1. SrCu2F6 (space group Pnma): r²SCAN magnetic moment 0.00 μB/formula unit
2. spinel MgCr2O4: r²SCAN total spin moment 0.00 μB/formula unit
3. MoBeB2 (space group R-3m): GGA-PBE magnetic moment 0.00 μB/formula unit
4. UNiGe (space group Pnma): GGA-PBEsol net moment 0.00 μB/formula unit
5. LiPSe2 (space group Pc): r²SCAN magnetic moment 0.00 μB/formula unit
6. Gd2MnNiO6 (space group P21/c): PBE+U total magnetic moment per formula unit 19.0 μB
7. NpBr4 (space group I4_1/amd): PBEsol+U (remark: another spin order may be lower) net moment 3.00 μB/formula unit
8. SrGa2Sb2O7 (space group R32): r²SCAN net magnetic moment 0.00 μB/formula unit
9. InAlN2 (space group Pna2_1): r²SCAN magnetic moment per formula unit 0.00 μB
10. Ca3Hf7C5O3N2 (space group P4/mmm): r²SCAN magnetic moment 0.00 μB per formula unit
11. AgCuAl2O4 (space group P-6m2): r²SCAN total magnetic moment 0.00 μB/formula unit
12. BaSr3H4I4 (space group Pmm2): r2SCAN+rVV10 net magnetisation 0.00 μB per formula unit